Calculated properties

(C2H5N4)(NO3) (Cc, no. 9) by r²SCAN+rVV10 → mean electron mass 7.60 electron masses
B2NP (P-4m2, no. 115) by r2SCAN → mean electron mass 0.32 electron masses
Rb3Ba2NpTe6 (C2/m) by r²SCAN+rVV10 → mean electron mass 1.80 electron masses
PbCdSTe (R3m, no. 160) by AM05 → mean electron mass 0.15 electron masses
AlPSiS (P3m1, no. 156), freestanding sheet, 3 layers thick by HLE16 → mean electron mass 0.40 electron masses
Li2Ag2TiSe4 (C222, no. 21) by r2SCAN → mean electron mass 1.46 electron masses
Ba3SrCa2S6 (Cm, no. 8) by HSE06 (remark: doubtful) → mean electron mass 0.43 electron masses
InScN2 (P-3m1) by LDA → mean electron mass 0.19 electron masses
half-Heusler TiPtGe by HSE06 with spin-orbit coupling where it matters, over all directions → mean electron mass 1.46 electron masses
Tl2AuI3Br2 (P-1, no. 2) by LDA (remark: doubtful: the gap is so narrow that the bands may be inverted) → mean electron mass 0.12 electron masses
K4ZnSb2 (R-3m, no. 166) by PBEsol → mean electron mass 0.23 electron masses
K3MnCrO8 (R3m) by r2SCAN → mean electron mass 35.00 electron masses
potassium lead chloride (KPb2Cl5) (P2_1/c, no. 14) by r²SCAN+rVV10 → mean electron mass 1.60 electron masses
In4Al2P5As (P3m1, no. 156), under biaxial strain of -1.6% in the (0001) plane by PBEsol → mean electron mass 0.09 electron masses
LaH2Cl (R-3m, no. 166) by rVV10 → mean electron mass 3.00 electron masses
Ir3RhP8 (P1, no. 1) by r2SCAN → mean electron mass 0.93 electron masses
KLiBeTe2 (P3m1) by HSE06 → mean electron mass 0.22 electron masses
dysprosium(III) sulfide (Dy2S3) (Pnma, no. 62) by r2SCAN → mean electron mass 0.38 electron masses
TlAg(SO4)2 (C2/m) by r2SCAN → mean electron mass 0.75 electron masses
ZrPt2Se6 (C2/m, no. 12) by rev-vdW-DF2 (remark: doubtful: the gap is so narrow that the bands may be inverted) → mean electron mass 0.47 electron masses
C8H4I2O2 (C2/c, no. 15) by rev-vdW-DF2 → mean electron mass 1.26 electron masses
SrCaTiO4 (Cmcm, no. 63) by PBEsol+U (remark: doubtful) → mean electron mass 0.65 electron masses
lead zinc tungstate (Pb2ZnWO6) (Fm-3m, no. 225) by r²SCAN+rVV10 → mean electron mass 1.38 electron masses
SrAlSiH (P3m1, no. 156) by r2SCAN → mean electron mass 0.35 electron masses
CdZn4SeS3Te (C2, no. 5) by r2SCAN → mean electron mass 0.15 electron masses
NaIn(CO3)2 (R-3, no. 148) by r2SCAN → mean electron mass 0.96 electron masses
K2Ru3O8 (C2/m, no. 12) by r2SCAN → mean electron mass 6.40 electron masses
Mg3AsN (P4/mbm, no. 127) by r2SCAN → mean electron mass 0.33 electron masses
thiourea (CH4N2S) (P2_12_12, no. 18) by vdW-DF-cx → mean electron mass 1.29 electron masses
Sr2SO5 (C2, no. 5) by HSE06 → mean electron mass 1.25 electron masses
CsAlSe3 (Cc, no. 9) by PBEsol (remark: doubtful) → mean electron mass 1.20 electron masses
Hg2In2PaI6 (C2/m, no. 12) by r²SCAN+rVV10 → mean electron mass 19.00 electron masses